Computed values

| compound | symmetry | theory | remark | result |
|---|---|---|---|---|
| intermetallic Hf2Nb2Zn | I4/mmm, #139 | PET-OMAD-S (machine-learned potential) | - | unit cell volume 183.3 Å³; number of formula units Z 2; volume per atom 18.33 Å³ |
| ferberite (iron(II) tungstate) | - | r²SCAN+D4 | - | unit cell volume (12 atoms) 131.9 Å³; volume per atom 10.99 Å³ |
| CaPdBi | Pnma | r2SCAN | - | conventional cell volume 290.2 Å³; number of atoms in the cell 12 |
| lanthanum ruthenium silicide (LaRuSi2) | Cmcm, #63 | PET-OMat-S (machine-learned potential) | - | volume of the conventional unit cell (16 atoms) 313.6 Å³ |
| ordered Sn0.25Ge0.75 | P-4m2, #115 | PET-OMAD-S (machine-learned potential) | - | cell volume V 102.5 Å³; number of atoms in the cell 4 |
| Fe2Pt3Ni3 | Pmmm | PBEsol | - | unit cell volume 100.7 Å³; number of formula units Z 1; volume per atom 12.58 Å³ |
| intermetallic TiPt5 | Cmmm, #65 | r²SCAN+SOC | - | unit cell volume 181.5 Å³; number of formula units Z 2; volume per atom 15.12 Å³ |
| Co2K5S4Br | I4mm, #107 | PBEsol | - | unit-cell volume (24 atoms) 620.7 Å³ |
| bismuth aluminum oxide (BiAlO3) | I4/m, #87 | r²SCAN+rVV10 | - | volume of the unit cell 498.8 Å³; number of formula units Z 8; volume per atom 12.47 Å³ |
| intermetallic CoCu | P3m1, #156 | EAM (force field) | - | volume of the unit cell 46.04 Å³; number of atoms in the cell 4 |
| TiMo | Cmmm | rSCAN | - | volume of the conventional unit cell (4 atoms) 63.07 Å³; volume per atom 15.77 Å³ |
| EuCa2SiO5 | P4mm, #99 | r2SCAN | - | volume of the conventional unit cell 107.0 Å³; number of formula units Z 1 |
| Y2AgSn | Amm2 | HSE03 | - | conventional cell volume (8 atoms) 214.1 Å³; volume per atom 26.76 Å³ |
| Si2CN4 | Aea2, #41 | PBE | - | unit cell volume (28 atoms) 379.1 Å³; volume per atom 13.54 Å³ |
| lithium zinc gallium phosphide (Li2Zn2Ga3P5) | I-4m2, #119 | r²SCAN+rVV10 | - | volume of the conventional unit cell (24 atoms) 424.6 Å³ |
| barium gold oxide (Ba2AuO4) | I4/mmm, #139 | LDA | - | unit cell volume (14 atoms) 217.4 Å³ |
| Ru2SrBa2KO9 | P63/mmc, #194 | r2SCAN | - | conventional cell volume 470.1 Å³; number of formula units Z 2 |
| hafnium tantalum fluoride (HfTaF6) | Fm-3m, #225 | PBEsol | doubtful: a missing or small moment may come from starting with too little spin, or none | cell volume (Z = 4) 553.3 Å³ |
| zirconium molybdenum nitride (ZrMoN2) | P-3m1, #164 | rev-vdW-DF2 | - | volume of the unit cell (4 atoms) 44.20 Å³ |
| AlSbSiO6 | P321, #150 | r²SCAN+rVV10 | - | unit cell volume (Z = 3) 246.8 Å³ |
| MnNaAsPO7 | P1, #1 | r2SCAN | - | conventional cell volume (11 atoms) 127.1 Å³; volume per atom 11.55 Å³ |
| gallium aluminum antimonide (GaAlSb2) | P3m1, #156 | r2SCAN | - | unit cell volume 350.4 Å³; number of formula units Z 3; volume per atom 29.20 Å³ |
| magnesium gold titanium germanide (MgAu2TiGe2) | R3m, #160 | PET-OMAD-S (machine-learned potential) | - | cell volume V (hexagonal axes) 338.7 Å³; number of formula units Z 3; volume per atom 18.82 Å³ |
| TiZrHfTeO5 | P1, #1 | HSE06+D3(BJ) | - | unit cell volume 147.9 Å³; number of atoms in the cell 9 |